Simulation summary

Within DFT (PBE), O8SiSn3 (R-3, No. 148) is found to have a unit cell volume (hexagonal axes) of 375.8 Å³ and a number of atoms in the cell of 36.
TiBr3 (Fddd) was studied in r2SCAN+rVV10, where its cell volume (64 atoms) equals 1795 Å³.
MoN3Y (Ama2, No. 40) was studied in PET-OMat-S (machine-learned potential), where its unit cell volume equals 295.4 Å³, its number of atoms in the cell equals 20 and its volume per atom equals 14.77 Å³.
Within r2SCAN meta-GGA, Ba5BeO66Ta24 (C2, No. 5) is found to have a conventional cell volume (Z = 2) of 2561 Å³.
Within r2SCAN+rVV10, F2Si3Y3 (Cmcm, No. 63) is found to have a cell volume V of 567.4 Å³ and a number of atoms in the cell of 32.
Ge2Hf (I4_1/amd, No. 141) was studied in r2SCAN meta-GGA, where its cell volume equals 427.0 Å³, its number of atoms in the cell equals 24 and its volume per atom equals 17.79 Å³.
MgO4Zn3 (Pmmm, No. 47) was studied in MACE-MPA-0 (machine-learned potential), where its unit cell volume equals 80.49 Å³, its number of atoms in the cell equals 8 and its volume per atom equals 10.06 Å³.
TmCuZnAs2 (P3m1) was studied in r2SCAN meta-GGA, where its cell volume equals 94.85 Å³, its number of formula units Z equals 1 and its volume per atom equals 18.97 Å³.
NbO (Pm-3m, No. 221) was studied in r2SCAN+D3(BJ), where its volume of the unit cell (Z = 3) equals 74.34 Å³.
Within PBE+D3(BJ), CaPbH4 (P-6m2) is found to have a unit-cell volume of 68.36 Å³, a number of formula units Z of 1 and a volume per atom of 11.39 Å³.
Within DFT (PBEsol), InPPd2Zr2 (I-42d, No. 122) is found to have a unit cell volume of 464.5 Å³ and a number of atoms in the cell of 24.
HfSe8Si3 (C2/m, No. 12) was studied in DFT (PBEsol), where its unit cell volume equals 509.6 Å³ and its number of formula units Z equals 2.
Within r2SCAN meta-GGA, La2Sb4Sr3 (R3, No. 146) is found to have a volume of the unit cell (hexagonal axes) of 2889 Å³, a number of atoms in the cell of 81 and a volume per atom of 35.67 Å³.
Within DFT-LDA, AlB2 (P6/mmm, No. 191) is found to have a cell volume V of 24.81 Å³ and a number of atoms in the cell of 3.
Within r2SCANh, Ag32N15S8O16F (P1) is found to have a unit cell volume (72 atoms) of 1104 Å³.
Within HSE06+D3, Se12TiZr3 (Cm, No. 8) is found to have a unit cell volume of 754.8 Å³ and a number of formula units Z of 2.
Within HSE06 hybrid DFT, C2SiTi3 MAX phase is found to have a conventional cell volume of 141.7 Å³ and a number of atoms in the cell of 12.
Within MACE-MPA-0+D3(BJ) (machine-learned potential), HfO2 (P4_2/nmc, No. 137) is found to have a unit cell volume of 66.14 Å³ and a number of atoms in the cell of 6.
AgH6IrNa2 (P-3m1, No. 164) was studied in r2SCAN meta-GGA, where its cell volume V (10 atoms) equals 125.2 Å³.
Ge3O8Zr (P-4m2, No. 115) was studied in DFT (PBE), where its conventional cell volume (12 atoms) equals 141.6 Å³.
CdHgSTe (P3m1, No. 156) was studied in r2SCAN+SOC, where its cell volume V equals 120.6 Å³ and its number of formula units Z equals 1.
Ti2OsRu3Si2 (Pn-3m) was studied in DFT (PBEsol), where its cell volume V (16 atoms) equals 210.4 Å³.
Within rev-vdW-DF2, A15 Mo3Al (Pm-3n) is found to have a unit cell volume of 121.1 Å³ and a number of atoms in the cell of 8.
Within r2SCAN meta-GGA, La2Mg5Y (I4/mmm, No. 139) is found to have a volume of the conventional unit cell (Z = 2) of 448.3 Å³.
Al4InPtY (P4/mmm, No. 123) was studied in MS-B86bl, where its volume of the unit cell equals 135.0 Å³ and its number of formula units Z equals 1.
Ag2FeS4Sn (I-42m, No. 121) was studied in DFT (PBEsol), where its unit cell volume equals 351.1 Å³ and its number of atoms in the cell equals 16.
Within r2SCAN+SOC, Ga2AlBSb4 (P3m1) is found to have a conventional cell volume (8 atoms) of 210.2 Å³ and a volume per atom of 26.27 Å³.
Within DFT (PBEsol), half-Heusler PtSbSc is found to have a cell volume (Z = 4) of 251.6 Å³.
Ag2LiO4V (I-42m, No. 121) was studied in r2SCAN meta-GGA, where its conventional cell volume equals 210.4 Å³ and its number of atoms in the cell equals 16.
K2MoCl6 (C2/m) was studied in r2SCAN+U+rVV10, where its unit cell volume equals 467.3 Å³, its number of atoms in the cell equals 18 and its volume per atom equals 25.96 Å³.
Within HSEsol, Sr2ThSe4 (Cmmm) is found to have a unit cell volume of 472.1 Å³, a number of atoms in the cell of 14 and a volume per atom of 33.72 Å³.
GdFe2Si2 (I4/mmm) was studied in r2SCAN meta-GGA, where its unit cell volume (10 atoms) equals 157.8 Å³.